First-principles data

## trigonal Ga2Al2PAs3 [#156]
r2SCAN results
formation energy: -0.56 eV per atom

## orthorhombic Ni5Ga3 [#65]
r2SCAN results
formation energy: -0.36 eV per atom

## tetragonal HfZr5Rh4Cu2 [#107]
PBEsol results
formation energy: -0.56 eV per atom

## orthorhombic Ti2Pd3Pt [#65]
r2SCAN results
formation energy: -0.69 eV per atom